Calculated properties

[r2SCAN with HSE06 band edges] trigonal Sr3Al3Ge2SbO14 (P321), La substitutional on Sr (La_{Sr}), in the growth regime where the defect forms most readily: formation energy with Fermi level in mid gap = -0.55 eV
[r2SCAN+SOC] monoclinic Ge2TeS2 (Cc), hole carriers: highest power factor over relaxation time (with a coefficient of at least 100 microvolt per K, 300 K) = 10 ×10¹⁰ W/(m K² s)